DFT results

vdW-DF2 predicts that tetragonal Li₂LaSi₂ (P4/mmm) has a volume of the conventional unit cell (Z = 1) of 110.0 Å³ and a volume per atom of 22.00 Å³. r2SCAN predicts that Au4Be3 (I4/mmm) has a volume of the conventional unit cell (Z = 2) of 189.1 Å³ and a volume per atom of 13.51 Å³.